Simulation summary

4H-carborundum, K atom occupying a C lattice site, Wyck. 2b, frac. coords. 1/3 2/3 0.44
functional: HSE06
remark: further charges may be stable
no-phonon line energy for electron trapping by the defect in charge state +2: 1.59 eV
lattice relaxation energy for electron capture by the +2 charge state: 0.21 eV
average phonon energy for electron capture in charge state +2: 85 meV
Huang–Rhys factor S (lower bound, electron capture, q = +2): 2.5
classical activation energy for non-radiative electron capture by a centre of charge +2: 2.27 eV
vertical emission energy for radiative electron capture by the +2 state: 1.38 eV

TiBa2S4 [P21/m], La atom occupying a Ba lattice site, 2e Wyckoff site, (x, y, z) = (0.21, 0.25, 0.04)
functional: r2SCAN+rVV10 with HSE06 band edges
remark: further charges may be stable
zero-phonon line (ZPL) for hole capture at q = 0: 2.51 eV
E_rel (h⁺ capture at q = 0): 0.49 eV
average phonon energy ⟨ħω⟩ for hole trapping at a defect of charge 0: 30 meV
lower bound to the Huang-Rhys S factor for hole capture at a centre in charge state 0: 16.3
classical barrier for nonradiative hole capture in charge state 0: 2.09 eV
luminescence band maximum for radiative capture of a hole by the defect with charge 0: 2.02 eV

lead zirconate titanate 50/50 (Pb2ZrTiO6) [R3m], vacant Zr site
functional: r2SCAN with HSE06 band edges
no-phonon line energy for electron trapping by the defect in charge state 0: 2.75 eV
average phonon energy for electron capture in charge state 0: 105 meV

MoNdO4Br [P-1], Nb atom occupying a Mo lattice site, 2i position, fractional coordinates 0.27, 0.59, 0.63
functional: r2SCAN with HSE06 band edges
remark: further charges may be stable
no-phonon line energy for electron trapping by the defect in charge state 0: 1.99 eV
lattice relaxation energy for electron capture by the 0 charge state: 1.04 eV
average phonon energy for electron capture in charge state 0: 24 meV
Huang–Rhys factor S (lower bound, electron capture, q = 0): 44.3
classical activation energy for non-radiative electron capture by a centre of charge 0: 0.21 eV
vertical emission energy for radiative electron capture by the 0 state: 0.94 eV

SnCd2SiAs4 [I-4], vacant As site
functional: r2SCAN+rVV10 with HSE06 band edges
zero-phonon line (ZPL) for hole capture at q = 0: 0.54 eV
E_rel (h⁺ capture at q = 0): 0.20 eV
average phonon energy ⟨ħω⟩ for hole trapping at a defect of charge 0: 20 meV
lower bound to the Huang-Rhys S factor for hole capture at a centre in charge state 0: 10.3
classical barrier for nonradiative hole capture in charge state 0: 0.14 eV
luminescence band maximum for radiative capture of a hole by the defect with charge 0: 0.33 eV

SnMgAsP [I212121], vacant Sn site
functional: r2SCAN+rVV10 with HSE06 band edges
remark: further charges may be stable
no-phonon line energy for electron trapping by the defect in charge state +1: 1.37 eV
lattice relaxation energy for electron capture by the +1 charge state: 0.46 eV
average phonon energy for electron capture in charge state +1: 20 meV
Huang–Rhys factor S (lower bound, electron capture, q = +1): 23.4
classical activation energy for non-radiative electron capture by a centre of charge +1: 0.44 eV
vertical emission energy for radiative electron capture by the +1 state: 0.90 eV

Hf2N2S [P-3m1], interstitial N
functional: r2SCAN with HSE06 band edges
no-phonon line energy for electron trapping by the defect in charge state 0: 1.40 eV
average phonon energy for electron capture in charge state 0: 42 meV
classical activation energy for non-radiative electron capture by a centre of charge 0: 0.15 eV

LiTlS [P4/nmm], interstitial Tl
functional: r2SCAN+rVV10 with HSE06 band edges
remark: further charges may be stable
zero-phonon line (ZPL) for hole capture at q = -1: 1.26 eV
E_rel (h⁺ capture at q = -1): 0.27 eV
average phonon energy ⟨ħω⟩ for hole trapping at a defect of charge -1: 16 meV
lower bound to the Huang-Rhys S factor for hole capture at a centre in charge state -1: 16.3
classical barrier for nonradiative hole capture in charge state -1: 0.93 eV
luminescence band maximum for radiative capture of a hole by the defect with charge -1: 1.00 eV

TiAs2O7 [C2/c], Nb on Ti's site
functional: r2SCAN with HSE06 band edges
zero-phonon line (ZPL) for hole capture at q = 0: 3.80 eV
E_rel (h⁺ capture at q = 0): 0.78 eV
average phonon energy ⟨ħω⟩ for hole trapping at a defect of charge 0: 95 meV
lower bound to the Huang-Rhys S factor for hole capture at a centre in charge state 0: 8.3
classical barrier for nonradiative hole capture in charge state 0: 2.90 eV
luminescence band maximum for radiative capture of a hole by the defect with charge 0: 3.01 eV

dehydroxylated pyrophyllite (Al2Si4O11) [P-1], Ti atom occupying an Al lattice site
functional: r2SCAN+rVV10 with HSE06 band edges
zero-phonon line (ZPL) for hole capture at q = 0: 3.22 eV
E_rel (h⁺ capture at q = 0): 1.10 eV
average phonon energy ⟨ħω⟩ for hole trapping at a defect of charge 0: 101 meV
lower bound to the Huang-Rhys S factor for hole capture at a centre in charge state 0: 10.9
classical barrier for nonradiative hole capture in charge state 0: 1.02 eV
luminescence band maximum for radiative capture of a hole by the defect with charge 0: 2.12 eV

orthorhombic calcium zirconium oxide [Pnma], vacant Zr site
functional: r2SCAN with HSE06 band edges
no-phonon line energy for electron trapping by the defect in charge state 0: 3.73 eV
lattice relaxation energy for electron capture by the 0 charge state: 3.27 eV

zinc blende cadmium(II) telluride, Cd on the Te site
functional: HSE06
zero-phonon line (ZPL) for hole capture at q = +1: 1.08 eV
E_rel (h⁺ capture at q = +1): 0.52 eV
average phonon energy ⟨ħω⟩ for hole trapping at a defect of charge +1: 11 meV
lower bound to the Huang-Rhys S factor for hole capture at a centre in charge state +1: 47.4
classical barrier for nonradiative hole capture in charge state +1: 0.15 eV
luminescence band maximum for radiative capture of a hole by the defect with charge +1: 0.56 eV

CoBiSe [P213], vacant Co site
functional: r2SCAN with HSE06 band edges
remark: further charges may be stable
no-phonon line energy for electron trapping by the defect in charge state +1: 0.42 eV

GaAgSiS4 [I-4], N atom occupying a S lattice site
functional: r2SCAN with HSE06 band edges
remark: further charges may be stable
no-phonon line energy for electron trapping by the defect in charge state 0: 2.61 eV
lattice relaxation energy for electron capture by the 0 charge state: 0.41 eV
average phonon energy for electron capture in charge state 0: 57 meV
Huang–Rhys factor S (lower bound, electron capture, q = 0): 7.1
classical activation energy for non-radiative electron capture by a centre of charge 0: 2.99 eV
vertical emission energy for radiative electron capture by the 0 state: 2.20 eV

dysprosium(III) oxide (Dy2O3) [Ia-3], interstitial Ru
functional: DD-RSH-CAM
remark: further charges may be stable
no-phonon line energy for electron trapping by the defect in charge state +3: 4.41 eV
lattice relaxation energy for electron capture by the +3 charge state: 1.03 eV
average phonon energy for electron capture in charge state +3: 59 meV
Huang–Rhys factor S (lower bound, electron capture, q = +3): 17.5
classical activation energy for non-radiative electron capture by a centre of charge +3: 2.76 eV
vertical emission energy for radiative electron capture by the +3 state: 3.38 eV

magnesium germanium nitride (MgGeN2) [I-42d], Ge on the N site
functional: r2SCAN with HSE06 band edges
zero-phonon line (ZPL) for hole capture at q = -1: 2.79 eV
E_rel (h⁺ capture at q = -1): 0.49 eV
average phonon energy ⟨ħω⟩ for hole trapping at a defect of charge -1: 66 meV
lower bound to the Huang-Rhys S factor for hole capture at a centre in charge state -1: 7.4
luminescence band maximum for radiative capture of a hole by the defect with charge -1: 2.30 eV